Computed values

HSE06+D3 gives CuGaS₃Tl₂ (space group Cm) a unit cell volume of 333.8 Å³, a number of atoms in the cell of 14 and a volume per atom of 23.84 Å³. PBEsol gives Al₂As₂InN (space group Cm) a unit cell volume (12 atoms) of 230.4 Å³. PBEsol gives CGe₅Si₆ (space group C2) a cell volume V (24 atoms) of 453.1 Å³ and a volume per atom of 18.88 Å³. r²SCAN+D3(BJ)-ATM gives SrAg2GaSi (space group C2) a cell volume V of 210.2 Å³ and a number of formula units Z of 2. r²SCAN+rVV10 gives BiSb (space group P63mc) a volume of the unit cell of 175.2 Å³ and a number of atoms in the cell of 4. r²SCAN gives Hf2CGe (space group R3m) a unit cell volume (hexagonal axes, Z = 3) of 190.5 Å³ and a volume per atom of 15.88 Å³. PBE gives SrNi2As2 (space group I4/mmm) a unit cell volume of 183.9 Å³, a number of formula units Z of 2 and a volume per atom of 18.39 Å³. Stillinger-Weber (force field) predicts that Hg₄SeTe₃ (space group P-43m) has a volume of the unit cell of 258.0 Å³, a number of formula units Z of 1 and a volume per atom of 32.25 Å³. r²SCAN+rVV10 gives Al23O7 (space group C2/m) a cell volume of 1687 Å³ and a number of formula units Z of 4. HSE06 gives F₆MgPb₂ (space group C2/c) a conventional cell volume (36 atoms) of 514.1 Å³. CHGNet 0.3.0 (machine-learned potential) predicts that C₃GeSi₃Sn₅ (space group Cm) has a volume of the conventional unit cell (Z = 2) of 491.1 Å³. r²SCAN predicts that Cu₂LiP₂ (space group I4/mmm) has a unit cell volume of 141.0 Å³ and a number of formula units Z of 2. TM gives CsRbPtH2 (space group R3m) a unit cell volume (hexagonal axes, 15 atoms) of 439.6 Å³ and a volume per atom of 29.30 Å³. r²SCAN+rVV10 gives Rb2MgHF3 (space group Immm) a unit cell volume (Z = 2) of 223.1 Å³. PBEsol gives AuBiSr₂ (space group Fm-3m) a conventional cell volume of 484.1 Å³ and a number of atoms in the cell of 16. PET-MAD-S 1.6 (machine-learned potential) predicts that Nb3V2Ge (space group Cmmm) has a unit cell volume of 191.2 Å³, a number of atoms in the cell of 12 and a volume per atom of 15.94 Å³.